Simulation summary

crystal & symmetry & method & result \\
\hline
NiGeO$_{3}$ & No. 148 & r2SCAN & crystal density 6.21 g/cm3; ΔE vs. competing phases 28 meV per atom; cohesive energy (E$_{coh}$) 4.98 eV atom⁻¹ \\
C$_{10}$H$_{12}$P$_{2}$ & No. 2 & r2SCAN+D3(BJ) & crystal density 1.300 g/cm3; mean nearest-neighbour distance 1.181 Å; c-axis lattice parameter 9.999 Å; average distance from the P site to its first coordination shell 1.625 Å \\